Simulation summary

formula & space group & theory & CIELAB lightness L* & CIELAB red-green coordinate a* & color parameter b* & CIELAB chroma C* \\
\hline
orthorhombic Sc$_{6}$Ni$_{5}$Ge & Cmmm, #65 & r2SCAN & 66 & 1 & -6 & 6 \\
trigonal MgZrSb$_{2}$ & P$\bar{3}$m1, #164 & r²SCAN+rVV10 & 68 & 2 & 0.00 & 2 \\
cubic ThSe & Fm$\bar{3}$m, #225 & r²SCAN+rVV10 & 83 & 0.00 & 40 & 40 \\
La2YP3 & P-3m1 & r²SCAN+rVV10 & 64 & 3 & 1 & 3 \\
tetragonal TaVRh$_{2}$ & P4/mmm, #123 & r2SCAN & 79 & 2 & -2 & 3 \\
tetragonal RhCuSn$_{4}$ & I4/mcm, #140 & r2SCAN & 83 & 1 & 0.00 & 1 \\
orthorhombic Ga$_{8}$Ge & Fmmm, #69 & r2SCAN & 95 & 0.00 & 0.00 & 1 \\
trigonal Sc$_{3}$Cu$_{8}$Ag & P3m1, #156 & r2SCAN & 79 & 2 & 4 & 5 \\
hexagonal WMnP$_{2}$ & P6$_{3}$/mmc, #194 & r2SCAN & 74 & 0.00 & -1 & 1 \\
orthorhombic YAsO & Imm2, #44 & r2SCAN & 76 & -5 & 8 & 9 \\
AcH2 & Fm-3m & r2SCAN & 71 & -22 & 1 & 22 \\
cubic ZrCo$_{4}$Ag & F$\bar{4}$3m, #216 & r2SCAN & 80 & 2 & 1 & 2 \\
monoclinic W$_{2}$Ga$_{3}$Al$_{4}$ & C2/m, #12 & r2SCAN & 75 & 0.00 & -2 & 3 \\
tetragonal Ni$_{2}$RhPtGe$_{2}$ & P4mm, #99 & r2SCAN & 77 & 0.00 & 4 & 4 \\
monoclinic La$_{4}$Rh$_{2}$Ag$_{5}$ & P2/m, #10 & r2SCAN & 77 & 2 & 5 & 5 \\
cubic W$_{3}$Ga & Pm$\bar{3}$n, #223 & r2SCAN & 80 & 0.00 & 1 & 1 \\